DFT results

hexagonal H3SiAsO6 (P6_3, #173) | r2SCAN+rVV10 | mean atomic volume: 8.2 Å³ per atom
NiRh2S4 (Fd-3m) | PBEsol+DMFT at 600 K with a fixed double counting, paramagnetic | band gap of the paramagnetic state from DMFT: 0.0 eV | ratio of the DMFT effective mass to the band mass: 1.3 | DMFT electronic specific heat coefficient per formula unit: 11.1 mJ/(mol K²) | largest equal-time local moment ⟨m_z²⟩^(1/2) from dynamical mean-field theory (DMFT): 1.21 Bohr magnetons | largest long-lived local moment along one axis in paramagnetic DMFT: 0.2 Bohr magnetons